r²SCAN and r²SCAN+rVV10 predicts that Cs3Bi2Cl9 (P-3m1) has an ε_∞ of 3.31, an ionic contribution to the dielectric constant of 5.25, a refractive index (RI) of 1.82, a birefringence of 0.001, a sub-gap reflectivity R of 0.085 and an electronic polarisability of 48.0 Å³ per formula unit.